First-principles data

When C20H14MnO10 (space group P-1) is calculated with r²SCAN+rVV10, the T_CW is -1.2 K.
When Cs2Na2ZrSe4 (space group C222) is calculated with GAM, the average volume per atom is 40.0 Å^3/atom.
When BaNp4O12 (space group C2/m) is calculated with r²SCAN+U, the mean Bader atomic volume of barium is 21.5 Å³, the mean Bader atomic volume of neptunium is 15.3 Å³ and the mean Bader atomic volume of oxygen is 16.6 Å³.
We ran r²SCAN on DyBi2O4Cl (space group P4/mmm) and found that its rms vibrational amplitude of chlorine in the c direction at 298 K is 0.136 angstrom and its 298 K rms displacement ⟨u_⊥c²⟩^(1/2) of chlorine atoms is 0.128 angstrom.
When C on As's site in Ga4SbAs3 (space group P-43m) (in the growth that favours it most) is calculated with r²SCAN+rVV10 with HSE06 band edges, the formation energy for E_F in the middle of the band gap is 1.67 eV.
We ran r²SCAN with HSE06 band edges on antisite bismuth on the vanadium sublattice in tetragonal scheelite BiVO4 (remark: further charges may be stable) and found that its (0/2-) thermodynamic transition level above the valence band edge is 1.62 eV and its (0/2-) thermodynamic transition level below the conduction band edge is 1.67 eV.
When CH2HgN5 (space group P21/c) is calculated with r²SCAN+rVV10, the specific heat c_v at 298 K is 0.380 kJ/(kg K).
We ran r²SCAN with spin–orbit coupling on electrons as charge carriers in Si2(CN2)N2 (space group Aea2) and found that its Seebeck coefficient (1e+18 cm⁻³ doping, 300 K) is -578 μV K⁻¹, its Seebeck coefficient (1e+19 cm⁻³ doping, 300 K) is -380 μV K⁻¹, its Seebeck coefficient (1e+20 cm⁻³ doping, 300 K) is -189 μV K⁻¹ and its Seebeck coefficient (1e+21 cm⁻³ doping, 300 K) is -66 μV K⁻¹.